formula & symmetry & functional & peak electromechanical coupling k² of the shear thickness mode [%] & largest effective e$_{31}$ of a substrate-clamped film [C/m²] & largest piezoelectric energy harvesting (PEH) figure of merit [GPa] \\
\hline
CsCd(NO2)3 & R3 & r2SCAN & 1.0 & 0.14 & 0.33 \\
LiCl & P63mc & r2SCAN & 12.6 & 0.36 & 2.9 \\
chalcopyrite-ordered GaInAs$_{2}$ & - & r²SCAN+rVV10 and r²SCAN & 0.2 & 0.13 & 0.1 \\
monoclinic Na$_{3}$B$_{3}$O$_{8}$H$_{4}$ & Cc & r2SCAN & 5.4 & 0.61 & 6.0 \\
orthorhombic La$_{4}$O$_{4}$Se$_{2}$S & Amm2 & r2SCAN & 19.2 & 1.63 & 8.4 \\
orthorhombic ZnMg$_{2}$SeS$_{2}$ & Cmc2$_{1}$ & r2SCAN & 3.3 & 0.34 & 1.7 \\
tetragonal Ca$_{2}$GeSiN$_{4}$ & I$\bar{4}$ & r2SCAN & 27.7 & 3.38 & 66.6 \\
trigonal PtSrTeO$_{6}$ & P312 & r2SCAN & 1.4 & 0.38 & 1.7 \\